Simulation summary

| Crystal | Space group | Case | Method | Cohesive energy [eV atom⁻¹] |
|---|---|---|---|---|
| α-KHF2 | I4/mcm | on the r2SCAN structure | diffusion Monte Carlo | 3.67 |